DFT results

Calculations on TaVC2 (R-3m) with PET-MAD-S 1.6 (machine-learned potential) yield a cell volume (hexagonal axes, 12 atoms) of 120.5 Å³.

With PET-OMat-S (machine-learned potential), we obtain for PtRu (P-3m1) a unit cell volume of 58.97 Å³ and a number of atoms in the cell of 4.

Calculations on FePt3 (I4/mmm) with GGA-PBEsol yield a unit cell volume of 114.5 Å³, a number of formula units Z of 2 and a volume per atom of 14.31 Å³.

Calculations on MoLi4O5 (C2/c) with r²SCAN+U yield a unit cell volume (40 atoms) of 404.4 Å³.

With r²SCAN, we obtain for NaTa11B4Bi2 (Pmmm) a volume of the unit cell of 296.6 Å³ and a number of atoms in the cell of 18.

With rev-vdW-DF2, we obtain for Pt2Re2Se5Te3 (P3m1) a conventional cell volume of 270.7 Å³, a number of atoms in the cell of 12 and a volume per atom of 22.56 Å³.

With GGA-PBEsol, we obtain for NiPt3Fe3Mn (Pmm2) a cell volume V (Z = 1) of 104.0 Å³ and a volume per atom of 13.00 Å³.

With r²SCAN+rVV10, we obtain for NiFeNbSi2 (I-4m2) a volume of the unit cell of 126.6 Å³ and a number of formula units Z of 2.

Calculations on LuCuO3 (Pbcm) with r²SCAN+U+rVV10 yield a unit cell volume (Z = 4) of 228.6 Å³.

With HSE, we obtain for CuIn2Sn2 (Fmm2) a cell volume of 470.3 Å³, a number of formula units Z of 4 and a volume per atom of 23.52 Å³.

With r²SCAN, we obtain for ordered Sn0.25Si0.25Ge0.5 (Pm) a conventional cell volume (8 atoms) of 200.0 Å³ and a volume per atom of 25.00 Å³.

With SevenNet-l3i5+D3(BJ) (machine-learned potential), we obtain for PtTiS4 (P2/m) a cell volume (Z = 1) of 109.0 Å³ and a volume per atom of 18.17 Å³.

Calculations on NaMgSb (P4/nmm) with r²SCAN+rVV10 yield a unit cell volume of 162.2 Å³ and a number of atoms in the cell of 6.

With WC, we obtain for L12 MnNi3 (Pm-3m) a conventional cell volume (4 atoms) of 43.25 Å³.

With PET-OMAD-S (machine-learned potential), we obtain for ZnSr2N2 (I4/mmm) a volume of the conventional unit cell of 185.2 Å³ and a number of atoms in the cell of 10.

With PET-MAD-S 1.6+D3(BJ) (machine-learned potential), we obtain for chalcopyrite InAgTe2 a conventional cell volume of 534.5 Å³ and a number of formula units Z of 4.

Calculations on Lu2Ba3O6 (R-3c) with r²SCAN yield a cell volume (hexagonal axes, Z = 6) of 1141 Å³.

Calculations on Sc2Y (R-3m) with rSCAN yield a unit-cell volume (hexagonal axes, 9 atoms) of 245.7 Å³.

Calculations on Pd2BaSi (Pmmn) with GGA-PBEsol yield a unit cell volume (Z = 2) of 177.7 Å³.

With r²SCAN, we obtain for Mg3Sn2Se5 (R-3m) a unit cell volume (hexagonal axes) of 703.2 Å³ and a number of formula units Z of 3.

With r²SCANh, we obtain for AgLaSb2 (P4/nmm) a unit cell volume (Z = 2) of 214.0 Å³ and a volume per atom of 26.75 Å³.

Calculations on AlIn5N6 (P31m) with MACE-MPA-0 (machine-learned potential) yield a volume of the conventional unit cell (Z = 1) of 180.7 Å³.

With GGA-PBE, we obtain for CsBrF6 (R-3m) a unit-cell volume (hexagonal axes) of 490.8 Å³ and a number of atoms in the cell of 24.

With OFR2, we obtain for MgZn4SeTe4 (R3m) a volume of the conventional unit cell (hexagonal axes) of 828.3 Å³ and a number of formula units Z of 3.